Computed values

Within GGA-PBEsol, Cs₄Ag₂PAs [#38] is found to have a cell volume of 547.8 Å³, a number of formula units Z of 2 and a volume per atom of 34.24 Å³.
La₁₀Dy₂Al₃Sn [#6] was studied in r²SCAN, where its cell volume equals 491.2 Å³ and its number of formula units Z equals 1.
BAlP₂ [#115] was studied in PET-OMat-S (machine-learned potential), where its cell volume equals 64.18 Å³ and its number of atoms in the cell equals 4.
Ti₄Fe₇Si [#164] was studied in r²SCAN, where its cell volume equals 157.9 Å³ and its number of formula units Z equals 1.
Within r²SCAN, InGaTeS₅ [#1] is found to have a cell volume of 223.0 Å³ and a number of formula units Z of 1.
Within GGA-PBEsol, WMo₃N₂ [#44] is found to have a cell volume of 143.6 Å³ and a number of formula units Z of 2.
cubic Laves phase TiCo₂ was studied in EAM (force field), where its cell volume equals 314.6 Å³ and its number of atoms in the cell equals 24.
Within HSE, LiZnSeH [#166] is found to have a cell volume (hexagonal axes) of 392.0 Å³ and a number of formula units Z of 6.